| Compound | Symmetry | System | Theory | Remark | Result |
|---|---|---|---|---|---|
| HfO₂ | Pca2₁ | F-Zr pair (FO–ZrHf) | r2SCAN | - | binding energy for F(O)¹⁺ + Zr(Hf)⁰ -> (F(O)–Zr(Hf))¹⁺ (positive if bound) 0.00 eV; binding energy for F(O)⁰ + Zr(Hf)⁰ -> (F(O)–Zr(Hf))⁰ (positive if bound) 0.30 eV |
| GaSb | - | Be-Zn pair (BeGa–ZnGa) | HSE06 | - | binding energy for Fermi energy at the valence band edge (positive if bound) -0.23 eV; binding energy for Fermi energy at mid-gap (positive if bound) -0.23 eV; binding energy for Fermi energy at the conduction band edge (positive if bound) -0.23 eV; binding energy for neutral defects (positive if bound) -0.23 eV |
| bixbyite Sc₂O₃ | - | N-H pair (N(O)–Hᵢ) | PBE0 | - | binding energy for N(O)²⁺ + Hᵢ¹⁺ -> (N(O)–Hᵢ)³⁺ (positive if bound) -0.30 eV; binding energy for N(O)¹⁻ + Hᵢ¹⁺ -> (N(O)–Hᵢ)⁰ (positive if bound) 1.57 eV; binding energy for N(O)¹⁻ + Hᵢ¹⁻ -> (N(O)–Hᵢ)²⁻ (positive if bound) -0.19 eV |
| cubic Y2O3 | Ia-3 | vacancy of Y next to interstitial H | r2SCAN | - | binding energy for Va(Y)³⁻ + Hᵢ¹⁺ -> (Va(Y)–Hᵢ)²⁻ (positive if bound) 2.00 eV; binding energy for Va(Y)³⁻ + Hᵢ¹⁻ -> (Va(Y)–Hᵢ)⁴⁻ (positive if bound) -0.90 eV |
| h-BN | P6₃/mmc | C-vacancy pair (CN–VB) | r2SCAN | C_N–v_B(-3) may not be converged; C_N–v_B can rearrange into a lower defect; v_B can rearrange into a lower defect | binding energy for C(N)¹⁻ + Va(B)²⁻ -> (C(N)–Va(B))³⁻ (positive if bound) -0.97 eV |
| rhombohedral perovskite AlLaO₃ | - | N-N pair (NO–NO) | HSE06 | - | binding energy for N(O)⁰ + N(O)⁰ -> (N(O)–N(O))⁰ (positive if bound) 1.07 eV |
| beta-Si3N4 | P63/m | Ge on Si's site next to Si on N's site | PBE0 | Ge_Si–Si_N(+1) can rearrange into a lower defect; the host may rearrange around Ge_Si–Si_N(+1); Ge_Si–Si_N can rearrange into a lower defect | binding energy for Ge(Si)⁰ + Si(N)¹⁺ -> (Ge(Si)–Si(N))¹⁺ (positive if bound) 0.67 eV |
| alpha-quartz SiO₂ | - | Ga-Mg pair (GaSi–MgSi) | HSE06 | the host may rearrange around Mg_Si(0) | binding energy for Ga(Si)⁰ + Mg(Si)⁰ -> (Ga(Si)–Mg(Si))⁰ (positive if bound) 2.37 eV; binding energy for Ga(Si)¹⁻ + Mg(Si)⁰ -> (Ga(Si)–Mg(Si))¹⁻ (positive if bound) 1.13 eV |